| Compound | Symmetry | Method | N(EF) [per eV per atom] |
|---|---|---|---|
| Ba2Mo2N5 | C2/m | DFT (r2SCAN) | 0.11 |
| Ta5NbPt2 | #115 | DFT (r2SCAN) | 1.12 |
| Ba4InBi4 | P42/nmc | r2SCAN+rVV10 | 0.53 |
| Ca3LaB24 | Cmmm | DFT (r2SCAN) | 0.053 |
| CaIn4 | #12 | DFT (r2SCAN) | 0.27 |
| Rh3Pt3Zn2 | Pmmm | DFT (r2SCAN) | 0.70 |
| La4RhSi3 | #25 | DFT (r2SCAN) | 0.75 |
| WPt12Ga3 | #123 | DFT (r2SCAN) | 0.50 |
| VRu3Si | #63 | DFT (r2SCAN) | 0.51 |
| ZrTi2Sn | #63 | DFT (r2SCAN) | 0.52 |
| Ta4Ru5In | P4/mmm | DFT (r2SCAN) | 0.75 |
| CrMnIrGa | #216 | DFT (r2SCAN) | 0.40 |